Simulation summary

crystal  space group  theory  result
monoclinic BaSiN$_2$  C2/c  HSE06  conventional cell volume (Z = 4) 259.5 Å³; volume per atom 16.22 Å³
InCu2Sb  Pmmm  r²SCAN  conventional cell volume 77.80 Å³; number of formula units Z 1; volume per atom 19.45 Å³
cubic W$_7$Mo$_{24}$Ge  Fm$\bar{3}$m  r²SCAN  unit cell volume (Z = 4) 2003 Å³
monoclinic Cs$_4$HCl$_2$Br  P2/m  PBEsol  unit cell volume (Z = 1) 326.5 Å³